1. a-(Al2O3)0.54(La2O3)0.46: r²SCAN+rVV10 (remark: a learned potential made the glass; this method failed its lab check; its conductivities tend to be low) harmonic (Allen-Feldman) thermal conductivity at 100 K 0.390 W m⁻¹ K⁻¹, harmonic (Allen-Feldman) thermal conductivity at 150 K 0.545 W m⁻¹ K⁻¹, harmonic (Allen-Feldman) thermal conductivity at 200 K 0.656 W m⁻¹ K⁻¹, harmonic (Allen-Feldman) thermal conductivity at 250 K 0.734 W m⁻¹ K⁻¹, harmonic (Allen-Feldman) thermal conductivity at 400 K 0.859 W m⁻¹ K⁻¹, harmonic (Allen-Feldman) thermal conductivity at 500 K 0.898 W m⁻¹ K⁻¹
2. amorphous Sn65In20W15 oxide: r²SCAN+rVV10 (remark: a learned potential made the glass; this method failed its lab check; its conductivities tend to be low) harmonic (Allen-Feldman) thermal conductivity at 600 K 0.813 W m⁻¹ K⁻¹
3. amorphous Si79Al21 oxynitride with 13% N: r²SCAN+rVV10 (remark: a learned potential made the glass; the cells have voids; this method failed its lab check; its conductivities tend to be low) harmonic (Allen-Feldman) thermal conductivity at 600 K 1.19 W m⁻¹ K⁻¹
4. a-Ge13As31Se56 (at.%): r²SCAN+rVV10 (remark: a learned potential made the glass; this method failed its lab check; its conductivities tend to be low) harmonic (Allen-Feldman) thermal conductivity at 600 K 0.154 W m⁻¹ K⁻¹
5. a-Ge50Si7Sb13S30 (at.%): r²SCAN+rVV10 (remark: a learned potential made the glass; this method failed its lab check; its conductivities tend to be low) harmonic (Allen-Feldman) thermal conductivity at 600 K 0.235 W m⁻¹ K⁻¹
6. amorphous Sn68Ga14Al9In9 oxide: r²SCAN+rVV10 (remark: a learned potential made the glass; this method failed its lab check; its conductivities tend to be low) harmonic (Allen-Feldman) thermal conductivity at 600 K 0.947 W m⁻¹ K⁻¹
7. a-Sb48Te35Se17 (at.%): r²SCAN+rVV10 (remark: a learned potential made the glass; this method failed its lab check; its conductivities tend to be low) harmonic (Allen-Feldman) thermal conductivity at 600 K 0.166 W m⁻¹ K⁻¹
8. amorphous Nb53La47 oxide: r²SCAN+rVV10 (remark: a learned potential made the glass; this method failed its lab check; its conductivities tend to be low) harmonic (Allen-Feldman) thermal conductivity at 100 K 0.375 W m⁻¹ K⁻¹, harmonic (Allen-Feldman) thermal conductivity at 150 K 0.497 W m⁻¹ K⁻¹, harmonic (Allen-Feldman) thermal conductivity at 200 K 0.584 W m⁻¹ K⁻¹, harmonic (Allen-Feldman) thermal conductivity at 250 K 0.646 W m⁻¹ K⁻¹, harmonic (Allen-Feldman) thermal conductivity at 400 K 0.747 W m⁻¹ K⁻¹, harmonic (Allen-Feldman) thermal conductivity at 500 K 0.778 W m⁻¹ K⁻¹
9. a-Si78H22 (2.140 g/cm3): r²SCAN+rVV10 (remark: a learned potential made the glass; this method failed its lab check; its conductivities tend to be low) harmonic (Allen-Feldman) thermal conductivity at 600 K 0.645 W m⁻¹ K⁻¹
10. a-Te58.33Sb33.33Ge8.33: r²SCAN+rVV10 (remark: a learned potential made the glass; this method failed its lab check; its conductivities tend to be low) harmonic (Allen-Feldman) thermal conductivity at 100 K 0.144 W m⁻¹ K⁻¹, harmonic (Allen-Feldman) thermal conductivity at 150 K 0.150 W m⁻¹ K⁻¹, harmonic (Allen-Feldman) thermal conductivity at 200 K 0.152 W m⁻¹ K⁻¹, harmonic (Allen-Feldman) thermal conductivity at 250 K 0.153 W m⁻¹ K⁻¹, harmonic (Allen-Feldman) thermal conductivity at 400 K 0.154 W m⁻¹ K⁻¹, harmonic (Allen-Feldman) thermal conductivity at 500 K 0.155 W m⁻¹ K⁻¹
11. a-(TiO2)0.65(ZrO2)0.27(SiO2)0.08: r²SCAN+rVV10 (remark: a learned potential made the glass; this method failed its lab check; its conductivities tend to be low) harmonic (Allen-Feldman) thermal conductivity at 100 K 0.506 W m⁻¹ K⁻¹, harmonic (Allen-Feldman) thermal conductivity at 150 K 0.745 W m⁻¹ K⁻¹, harmonic (Allen-Feldman) thermal conductivity at 200 K 0.920 W m⁻¹ K⁻¹, harmonic (Allen-Feldman) thermal conductivity at 250 K 1.04 W m⁻¹ K⁻¹, harmonic (Allen-Feldman) thermal conductivity at 400 K 1.24 W m⁻¹ K⁻¹, harmonic (Allen-Feldman) thermal conductivity at 500 K 1.31 W m⁻¹ K⁻¹
12. amorphous Si92Ge8 oxide: r²SCAN+rVV10 (remark: a learned potential made the glass; the cells have voids; this method failed its lab check; its conductivities tend to be low) harmonic (Allen-Feldman) thermal conductivity at 100 K 0.446 W m⁻¹ K⁻¹, harmonic (Allen-Feldman) thermal conductivity at 150 K 0.617 W m⁻¹ K⁻¹, harmonic (Allen-Feldman) thermal conductivity at 200 K 0.734 W m⁻¹ K⁻¹, harmonic (Allen-Feldman) thermal conductivity at 250 K 0.819 W m⁻¹ K⁻¹, harmonic (Allen-Feldman) thermal conductivity at 400 K 0.970 W m⁻¹ K⁻¹, harmonic (Allen-Feldman) thermal conductivity at 500 K 1.03 W m⁻¹ K⁻¹
13. a-Si0.82La0.12Al0.06O0.801N0.739: r²SCAN+rVV10 (remark: a learned potential made the glass; this method failed its lab check; its conductivities tend to be low) harmonic (Allen-Feldman) thermal conductivity at 600 K 1.19 W m⁻¹ K⁻¹
14. a-Se80Sb20: r²SCAN+rVV10 (remark: this method failed its lab check; its conductivities tend to be low) harmonic (Allen-Feldman) thermal conductivity at 600 K 0.143 W m⁻¹ K⁻¹
15. a-(HfO2)0.4(La2O3)0.155(SrO)0.31(Al2O3)0.135: r²SCAN+rVV10 (remark: a learned potential made the glass; this method failed its lab check; its conductivities tend to be low) harmonic (Allen-Feldman) thermal conductivity at 600 K 0.779 W m⁻¹ K⁻¹
16. a-(Al2O3)0.505(Lu2O3)0.297(SiO2)0.198: r²SCAN+rVV10 (remark: a learned potential made the glass; this method failed its lab check; its conductivities tend to be low) harmonic (Allen-Feldman) thermal conductivity at 100 K 0.356 W m⁻¹ K⁻¹, harmonic (Allen-Feldman) thermal conductivity at 150 K 0.519 W m⁻¹ K⁻¹, harmonic (Allen-Feldman) thermal conductivity at 200 K 0.642 W m⁻¹ K⁻¹, harmonic (Allen-Feldman) thermal conductivity at 250 K 0.734 W m⁻¹ K⁻¹, harmonic (Allen-Feldman) thermal conductivity at 400 K 0.890 W m⁻¹ K⁻¹, harmonic (Allen-Feldman) thermal conductivity at 500 K 0.941 W m⁻¹ K⁻¹